Computed values

## MgCu2Na2Te3 [P63mc]
DFT-r2SCAN results
cell volume (16 atoms): 415.7 Å³